beta-aluminum titanate, Co incorporated on the Ti sublattice, growth conditions giving the lowest defect formation energy / r2SCAN with HSE06 band edges / formation energy (E_F = E_g/2): 1.16 eV
CrHf2V3 (R-3m, #166) / HSE06 (remark: without LO-TO splitting) / highest optical phonon frequency at Γ: 266 cm^-1
AlAs4Ga2In (P-42m, #111) / HSE06 / calculated smallest valence-to-conduction band gap at the same k-point: 1.354 eV
SSe2 (P2_1, #4), (001) biaxial strain, ε = -2.4% / HSE06+D3 / calculated smallest valence-to-conduction band gap at the same k-point: 2.492 eV / hole effective mass m_h* harmonically averaged over directions: 1.140 mₑ / elastic strain energy: 1.564 meV per atom / average of the two in-plane principal stresses (tension taken as positive): -0.325 GPa
CoCrIrW (Pmmm, #47) / r2SCAN / average chromium spin moment with its induced spin polarisation included: 1.65 μB / average cobalt spin moment with its induced spin polarisation included: 0.71 μB
Cr4Al11 (P-1), neutral Al vacancy, site 2i at 0.06 0.8 0.33, Al-rich / r2SCAN / formation energy without structural relaxation: 1.86 eV / ΔM_net: 0.0 μB
GaScSeTe2 (Pnma, #62) / r2SCAN+rVV10 / cell volume per atom: 30.8 Å3/atom
Ca(OH)2/GaS heterobilayer / HSE06 with r2SCAN's spin-orbit shift / calculated energy gap of GaS: 3.30 eV / calculated energy gap of Ca(OH)2: 5.13 eV
Ca3InGa (Cmcm) / r2SCAN / Ca 3d projected DOS at the Fermi level (states/eV per Ca atom): 0.29 / In 5s projected DOS at the Fermi level (states/eV per In atom): 0.033 / In 5p projected DOS at the Fermi level (states/eV per In atom): 0.44 / Ga 4s projected DOS at the Fermi level (states/eV per Ga atom): 0.043 / Ga 4p projected DOS at the Fermi level (states/eV per Ga atom): 0.42
Zr2NiAs2 (P63/mmc) / r2SCAN / shear modulus: 73.4 GPa / Young's modulus: 189 GPa / transverse contraction ratio: 0.29 / density: 7.41 g cm⁻³ / modulus of hydrostatic compression: 144 GPa / universal anisotropy index (5G_V/G_R + K_V/K_R − 6): 0.40
Ni9Sb2Zn (P4/mmm, #123) / LDA / net magnetization: 0.00 μ_B/atom
AlGaHf (P4/nmm, #129), (100) face, d_slab = 9.6 Å / PBEsol / electron work function: 4.26 eV
uranium oxytribromide (UOBr3) (P4_2/mnm, #136), absolute temperature 300 K / r2SCAN+rVV10 / phononic part of the thermal conductivity: 1.9 W/m·K / monoisotopic lattice thermal conductivity: 1.9 W/m·K / lattice thermal conductivity κ_L for 100 nm grains: 1.7 W/m·K / thermal diffusivity α (lattice only): 1.4 mm²/s / volumetric specific heat at constant volume: 1.31 MJ/(m³ K) / anharmonic phonon linewidth as a percentage of phonon frequency (weighted by heat capacity): 3.8
B2 MgAu (Pm-3m), (211) surface / r2SCAN / surface energy per unit area: 1.03 J/m2
CuSn2Y (P4/nmm, #129) / r2SCAN / average QTAIM charge of Y: 1.60 e / average QTAIM charge of Cu: -0.45 e / average QTAIM charge of Sn: -0.57 e
B3Cr5 (I4/mcm, #140), [001]–[100] shear strain: +3.38% / r2SCAN+rVV10 / D(E) averaged from about 0.4 eV below to about 0.4 eV above E_F: 0.747 states/eV per atom
C12H16O2 (P-1, #2) / r2SCAN+rVV10 / shear modulus: 7.4 GPa / Young's modulus: 18.3 GPa / transverse contraction ratio: 0.24 / density: 1.35 g cm⁻³ / modulus of hydrostatic compression: 11.4 GPa / universal anisotropy index (5G_V/G_R + K_V/K_R − 6): 1.1
TaVO4 (I41md) / PBEsol+U / frequency of the most intense IR-active phonon: 499 cm^-1 / integrated intensity of the strongest infrared absorption band: 2456 km/mol / total infrared intensity: 8958 km/mol / maximum polar-mode LO frequency ω_LO: 758 cm^-1
hexavanadium tridecaoxide (V6O13) (C2/m, #12), (100) face, O-terminated, with O and V beneath and, on the other side, O-terminated, with V beneath / r2SCAN / mean surface excess energy per unit area: 0.98 J/m2 / mean surface stress (f_xx + f_yy)/2 (tension positive): -0.4 N/m
La3InO6 (Cmc21), at 300 K / r2SCAN / cubic anharmonicity of the forces at classical thermal amplitudes as a percentage of the harmonic term: 18 / Γ_4ph as a percentage of Γ_total for heat-carrying phonons: 7 / wave-like tunneling share of κ_L in percent: 12
tetragonal Ni3P(110)/cubic CsH(100) Schottky contact / r2SCAN+rVV10 with HSE06 band edges (remark: this method failed a lab check: a barrier's change between two metals on one substrate) / n-SBH: 0.397 eV / p-SBH: 2.82 eV
CuPSe (Pnma, #62), (001) face, d_slab = 10.7 Å / HSE06 / electron work function: 5.34 eV
BiPdSr (Pnma, #62) / r2SCAN+rVV10 / interband imaginary permittivity ε″ at 0.5 eV: 26 / interband imaginary permittivity ε″ at 0.75 eV: 24 / interband imaginary permittivity ε″ at 1 eV: 19 / interband imaginary permittivity ε″ at 1.25 eV: 11 / interband imaginary permittivity ε″ at 1.5 eV: 6.8 / interband imaginary permittivity ε″ at 2 eV: 6.3
C5H5O3N (P-1, #2) / HSE06 / calculated E_gap: 4.56 eV